[PET-OMAD-S (machine-learned potential)] NaLi3F4 (space group Pm-3m): volume of the conventional unit cell (8 atoms) = 76.25 Å³
[r²SCAN] Tl2CuNbS4 (space group Fddd): volume of the conventional unit cell (64 atoms) = 1684 Å³
[r²SCAN] diyttrium triselenide (Y2Se3) (space group R-3c): volume of the conventional unit cell (hexagonal axes, Z = 6) = 865.6 Å³, volume per atom = 28.85 Å³
[r²SCAN] RbNiAsF6 (space group P3): volume of the conventional unit cell (9 atoms) = 152.8 Å³
[r²SCAN+rVV10] SrZnSb2 (space group Pnma): volume of the conventional unit cell (Z = 4) = 441.6 Å³
[MS2] pyrite-type nickel diselenide (space group Pa-3): volume of the conventional unit cell = 215.8 Å³, number of atoms in the cell = 12, volume per atom = 17.98 Å³
[r²SCAN] CaTh3P4 (space group Pm-3m): volume of the conventional unit cell = 201.8 Å³, number of formula units Z = 1
[SevenNet-0+D3(BJ) (machine-learned potential)] Na4UO5 (space group I4/m): volume of the conventional unit cell (Z = 2) = 260.1 Å³, volume per atom = 13.01 Å³